We ran PBEsol on Ga3AlP2As2 [P3m1] and found that its unit cell volume is 171.5 Å³ and its number of atoms in the cell is 8.

We ran r2SCAN+rVV10 on Na2Sr3US6 [C2/m] and found that its unit cell volume is 599.3 Å³ and its number of formula units Z is 2.

When Ba2Sc2P2O [I4/mmm] is calculated with r2SCAN, the volume of the unit cell is 389.0 Å³ and the number of formula units Z is 2.

We ran r2SCAN on CaMgSi2Al [I-4m2] (remark: doubtful: two programs disagree under PBEsol) and found that its unit cell volume is 199.0 Å³ and its number of atoms in the cell is 10.

We ran PBEsol on TaWMo2Co12 [P-6m2] and found that its conventional cell volume is 178.9 Å³ and its number of atoms in the cell is 16.

When ScInGa2O6 [R3] is calculated with r2SCAN, the cell volume V (hexagonal axes) is 326.4 Å³ and the number of formula units Z is 3.

We ran HSE06 on La3CSb [Pm-3m] and found that its unit cell volume (Z = 1) is 138.9 Å³.

We ran PBEsol on W3Zn2CdIn6 [Fmmm] and found that its unit cell volume (48 atoms) is 867.1 Å³.

When Zr12Zn3Al [P4/mmm] is calculated with r2SCAN, the volume of the unit cell (Z = 1) is 329.6 Å³.

We ran GFN1-xTB (tight binding) on SnSi5C2 [Pmm2] (remark: doubtful: it relaxed to a cell whose proportions differ from the given one's by over 8%) and found that its conventional cell volume is 117.9 Å³ and its number of formula units Z is 1.

When LaMoO4 [P21/c] is calculated with r2SCAN+rVV10, the unit cell volume is 317.8 Å³, the number of formula units Z is 4 and the volume per atom is 13.24 Å³.

We ran r2SCAN+rVV10 on potassium trifluoroberyllate [Pnma] and found that its cell volume V is 278.2 Å³ and its number of formula units Z is 4.

We ran MACE-MPA-0 (machine-learned potential) on ScFeCo2Sb2 [Pmn21] and found that its cell volume V is 212.8 Å³ and its number of formula units Z is 2.

We ran r2SCAN on Zr2AuIn2 [Pmm2] and found that its unit-cell volume is 1790 Å³ and its number of atoms in the cell is 80.

We ran r2SCAN on Cu2InSb [Pmc21] (remark: doubtful: it relaxed to a cell whose proportions differ from the given one's by over 8%) and found that its conventional cell volume (Z = 2) is 153.3 Å³ and its volume per atom is 19.16 Å³.

We ran PET-MAD-S 1.6 (machine-learned potential) on Mg2Au3Cu [Cmmm] and found that its cell volume V (24 atoms) is 396.3 Å³.

We ran r2SCAN+rVV10 on La2Mg7 [P-3m1] and found that its volume of the unit cell (Z = 1) is 234.2 Å³.

When magnesium telluride [F-43m] is calculated with HSE06, the conventional cell volume is 270.5 Å³ and the number of formula units Z is 4.

When In2AlAs3 [I-4m2] is calculated with PET-OMat-S (machine-learned potential), the volume of the unit cell (Z = 2) is 329.1 Å³ and the volume per atom is 27.42 Å³.

We ran MACE-MPA-0 (machine-learned potential) on hcp tantalum metal and found that its unit cell volume is 37.12 Å³ and its number of atoms in the cell is 2.

When NiAgIn [P3m1] is calculated with PBEsol, the unit cell volume (6 atoms) is 93.89 Å³.

When InLi3O2 [Cmce] is calculated with LDA, the conventional cell volume (Z = 4) is 304.0 Å³.

When BaMg2O3 [Immm] is calculated with GAM, the cell volume V (12 atoms) is 165.5 Å³ and the volume per atom is 13.79 Å³.

We ran r2SCAN on Y4C2SBrCl [P63mc] and found that its cell volume V (Z = 2) is 403.4 Å³.